Calculated properties

According to r2SCAN+rVV10, BiAlTe3 (P21/m) has a ρ of 5.91 g/cm^3, a signed distance to the hull of all other phases (positive above) of 46 meV/atom and an E<sub>coh</sub> of 3.11 eV per atom.